Computed values

r2SCAN run on Sc4CoAl (space group F-43m) finished: volume of the unit cell (96 atoms) = 1915 Å³, volume per atom = 19.95 Å³
HSE06 run on cubic Al4NbTi (space group F-43m) finished: volume of the unit cell = 376.6 Å³, number of atoms in the cell = 24, volume per atom = 15.69 Å³
r2SCAN run on Ce2PuTaN6 (space group P21/c) finished: volume of the unit cell (Z = 2) = 270.6 Å³
MACE-MPA-0 (machine-learned potential) run on trigonal Ir2HfSc2 (space group P-3m1) finished: volume of the unit cell (5 atoms) = 100.2 Å³
r2SCAN run on Ti3Fe2Ru (space group P4/mmm) finished: volume of the unit cell (Z = 1) = 80.76 Å³
GFN1-xTB (tight binding) run on GaAl3As3Sb (space group Pmm2) finished: volume of the unit cell = 185.2 Å³, number of formula units Z = 1
PBE run on monoclinic IrCoSc2O6 (space group C2/m) finished: volume of the unit cell (20 atoms) = 211.9 Å³
r²SCAN+rVV10 run on rhombohedral Ga4HgSb4Te (space group R3m) finished: volume of the unit cell (hexagonal axes, 30 atoms) = 886.5 Å³, volume per atom = 29.55 Å³
PBEsol run on rhombohedral NbTaLi2O6 (space group R3) finished: volume of the unit cell (hexagonal axes) = 317.9 Å³, number of atoms in the cell = 30, volume per atom = 10.60 Å³
r2SCAN run on trigonal VCuS2 (space group P-3m1) (remark: not the ground state) finished: volume of the unit cell (Z = 1) = 60.89 Å³
PBE+D3 run on romarchite (SnO) finished: volume of the unit cell (Z = 2) = 74.26 Å³, volume per atom = 18.56 Å³
r2SCAN run on rhombohedral SrTeO3 (space group R3m) finished: volume of the unit cell (hexagonal axes) = 274.8 Å³, number of atoms in the cell = 15